{"formula": "monoclinic ZnSeO₃·H₂O", "sg": "P2₁/c", "xc": "r²SCAN+rVV10", "average phonon frequency of the Zn atoms [1/cm]": 167, "average phonon frequency of the H atoms [1/cm]": 1695, "average phonon frequency of the Se atoms [1/cm]": 257, "average phonon frequency of the O atoms [1/cm]": 424}
{"formula": "tetragonal Sr₂PdZn₃Sn₄", "sg": "P4̄m2", "xc": "r2SCAN", "mean atoms-in-molecules (AIM) charge on Sr [e]": 1.41, "mean atoms-in-molecules (AIM) charge on Pd [e]": -0.81, "mean atoms-in-molecules (AIM) charge on Zn [e]": -0.17, "mean atoms-in-molecules (AIM) charge on Sn [e]": -0.37}
{"formula": "CaCoGa", "sg": "P4/nmm", "xc": "r2SCAN", "electronic DOS at the Fermi energy [per eV per atom]": 0.47}
{"formula": "tetragonal La₂ScRh₄Si₃", "sg": "P4̄m2", "xc": "r2SCAN", "partial DOS of La 5d states at E_F per eV and La atom": 0.65, "partial DOS of La 4f states at E_F per eV and La atom": 0.081, "partial DOS of Sc 3d states at E_F per eV and Sc atom": 0.60, "partial DOS of Rh 4d states at E_F per eV and Rh atom": 0.34, "partial DOS of Si 3p states at E_F per eV and Si atom": 0.38}
{"formula": "InSbS3", "sg": "Pnma", "case": "Te on Sb's site", "xc": "r²SCAN+rVV10 with HSE06 band edges", "E_ZPL (hole capture, initial charge 0) [eV]": 1.42, "lattice relaxation energy for hole capture by the 0 charge state [eV]": 0.74, "mean phonon energy ħω for hole capture at q = 0 [meV]": 17, "Huang–Rhys factor S (lower bound, hole capture, q = 0)": 42.9, "classical barrier for nonradiative hole capture in charge state 0 [eV]": 0.15, "emission peak energy for radiative hole capture in charge state 0 [eV]": 0.68}
{"formula": "rhombohedral Y₂(SeO₄)₃", "sg": "R3̄c", "xc": "r2SCAN", "m_e* (DOS) [mₑ]": 0.70, "300 K effective density of conduction-band states N_C [cm^-3]": 1.5e+19, "energy separation to the next conduction band [eV]": 0.26, "hole mass [mₑ]": 11, "density-of-states mass m_d* for holes [mₑ]": 9.2, "N_V (300 K) [cm^-3]": 7e+20}
{"formula": "rhombohedral In₃O₂", "sg": "R3̄m", "xc": "PET-OMAD-S (machine-learned potential)", "lowest zone-centre optic mode frequency (negative when imaginary) [1/cm]": -32.46}
{"formula": "orthorhombic Cu₂ZnSiSe₄", "sg": "Pmn2₁", "case": "Sb at the Si position, sublattice concentration 1/4", "xc": "r²SCAN+D3(BJ)", "M_tot per cell [μB]": 0.974, "largest on-site spin moment [μB]": 0.130}
{"formula": "orthorhombic Ca₃MgO₄", "sg": "Cmmm", "case": "-0.8% [001] uniaxial strain", "xc": "PBEsol", "lowest zone-centre optic mode frequency (negative when imaginary) [1/cm]": 153.1, "mean high-frequency relative permittivity": 3.799, "static refractive index n(0) averaged over directions": 1.949}
{"formula": "rhombohedral Y₂BiTe(112̄0) surface", "sg": "R3̄m", "case": "d_slab = 4.4 Å", "xc": "r²SCAN+D3(BJ)-ATM+SOC", "remark": "doubtful", "mean density of states in a window of roughly ±0.2 eV centred on E_F [states/eV per atom]": 0.731}
{"formula": "rhombohedral SrYTe₂", "sg": "R3̄m", "xc": "r²SCAN+rVV10", "E_form [eV/atom]": -1.8}
{"formula": "(BF3)(PF3)", "sg": "P1", "case": "(001) surface", "xc": "r²SCAN+rVV10", "surface energy [J/m²]": 0.1}
{"formula": "tetragonal LaFeGa₆", "sg": "P4/mmm", "xc": "r2SCAN", "compression modulus [GPa]": 84}
{"formula": "monoclinic Nb₂O₃", "sg": "C2/c", "xc": "r2SCAN", "compression modulus [GPa]": 227}
{"formula": "tetragonal KMnSb", "sg": "P4/nmm", "xc": "r2SCAN", "average spin moment m_s per Mn site including the moments it induces [μB]": 4.71}
{"formula": "Ba₃P₁₄(010) (P2₁/c)/Ca₃AsN(100) (Pnma) heterostructure", "xc": "r²SCAN+rVV10 with HSE06 band edges", "valence band offset (Ba₃P₁₄ relative to Ca₃AsN) [eV]": -0.95, "conduction band offset (Ba₃P₁₄ relative to Ca₃AsN) [eV]": -0.15}
{"formula": "monoclinic NaMoO₂(PO₄)", "sg": "P2₁/c", "xc": "r2SCAN", "band gap E_g neglecting spin-orbit coupling (r2SCAN) [eV]": 2.98}
{"formula": "WC-type VN", "sg": "P-6m2", "xc": "the RPA on formation and cohesion (on r²SCAN's orbitals)", "formation energy E_f at the RPA level [eV/atom]": -1.18, "experiment": "VN (face centred cubic, Fm-3m): formation enthalpy -218 kJ/mol"}
{"formula": "orthorhombic HfTiPt₃Ni₃", "sg": "Fmmm", "case": "pressure: 3 GPa", "xc": "PET-MAD-S 1.6 (machine-learned potential)", "average volume per atom [Å^3/atom]": 14}
{"formula": "Mg7Rh2Sn2", "sg": "Immm", "xc": "r2SCAN", "unscreened Drude ħω_p [eV]": 5.01, "smallest principal Drude plasma energy ħω_p [eV]": 4.65, "lowest volume plasmon energy E_p [eV]": 12.89, "−ε′/ε″ (633 nm)": 0.10, "solar absorptivity of the opaque material [%]": 38, "T_lum (film thickness 10 nm) [%]": 24}
{"formula": "B-Ta₂O₅", "sg": "C2/c", "xc": "HSE06", "calculated electronic band gap [eV]": 4.7, "experiment": "Ta2O5 (phase not stated): band gap 4.0 eV"}
{"formula": "trigonal CsNaTcCl₆", "sg": "P3̄1c", "xc": "r²SCAN+rVV10", "effective mass of electrons [mₑ]": 17.00}
{"formula": "cubic Sc₃GaO", "sg": "Pm3̄m", "xc": "r2SCAN", "2p-projected electron count per O site in the occupied bands": 4.9, "occupied O 2p band center relative to the Fermi level [eV]": -7.37}
{"formula": "cubic YRhGa₃", "sg": "Pm3̄m", "xc": "r2SCAN", "unscreened Drude ħω_p [eV]": 3.25, "lowest volume plasmon energy E_p [eV]": 15.01, "solar absorptivity of the opaque material [%]": 45, "T_lum (film thickness 10 nm) [%]": 20, "mean imaginary part of the interband dielectric function from 800 to 2500 nm": 30}